Formula	System	Theory	Remark	Standard deviation of the (+1/0) charge transition level above the VBM across sites [eV]	Standard deviation of the (0/-1) charge transition level above the VBM across sites [eV]	Standard deviation of the (+1/-1) charge transition level above the VBM across sites [eV]
a-O-Al (40 at.% Al, balance O)	Si atom occupying an Al site	hybrid DFT (HSE06)	this method failed its lab check; a learned potential made the glass	0.37	0.60	0.38